DFT results

When LaAuO3 (P21/m, no. 11) is calculated with r²SCAN shifted to the HSE06 gap, the refractive index at 589 nm in a direction 9° from the a axis is 2.09, the index of refraction at 589 nm almost perpendicular to the ab-plane is 2.31 and the refractive index along the b axis at 589 nm is 2.35.